{"formula": "orthorhombic Ta13Mo3", "sg": "Amm2", "xc": "r²SCAN", "cell volume per atom [Å3/atom]": 17.5}